{"compound": "ZnAg2Mg4Ba", "space_group": "No. 166", "method": "r²SCAN", "ρλ product along the least favorable axis [×10⁻¹⁶ Ω m²]": 209}
{"compound": "InAsS3", "space_group": "No. 8", "method": "G0W0 from r²SCAN (with r²SCAN's spin-orbit coupling added)", "computed minimum direct band gap (G0W0+SOC) [eV]": 2.04, "computed ΔE_g (direct minus fundamental, SOC-corrected G0W0) [eV]": 0.48}
{"compound": "Sn7Ti3O20", "space_group": "No. 65", "system": "substitutional F impurity at the O site (F_O), crystallographic site 8o, (x, y, z) = (0.2, 0, 0.3)", "method": "r²SCAN with HSE06 band edges", "remark": "further charges may be stable", "emission bandwidth at 300 K for hole capture by a center of charge 0 [eV]": 0.60}
{"compound": "Ga3Rh2Ru", "space_group": "No. 123", "method": "GGA-PBEsol", "formation energy from the elements [eV atom⁻¹]": -0.6}
{"compound": "Al5PdRh4", "space_group": "No. 123", "method": "r²SCAN", "interband contribution to ε_2 at 3 eV": 8.8, "interband contribution to ε_2 at 5 eV": 5.3}
{"compound": "Mg5SrSi2", "space_group": "No. 71", "method": "r²SCAN", "ρλ product along the least favorable axis [×10⁻¹⁶ Ω m²]": 56.2}
{"compound": "Ag3GeTe4", "space_group": "No. 121", "method": "r²SCAN+rVV10", "single-crystal elastic constant C11 [GPa]": 55.6, "single-crystal elastic constant C12 [GPa]": 44.5, "single-crystal elastic constant C13 [GPa]": 45.8, "single-crystal elastic constant C33 [GPa]": 58.1, "single-crystal elastic constant C44 [GPa]": 14.4, "single-crystal elastic constant C66 [GPa]": 13.6}
{"compound": "BeCd3Te4", "space_group": "No. 121", "system": "conduction electrons", "method": "r²SCAN + SOC", "absolute Seebeck coefficient S(T = 900 K) at doping level N = 1e+18 cm⁻³ [uV/K]": -387, "absolute Seebeck coefficient S(T = 900 K) at doping level N = 1e+19 cm⁻³ [uV/K]": -204, "absolute Seebeck coefficient S(T = 900 K) at doping level N = 1e+20 cm⁻³ [uV/K]": -108}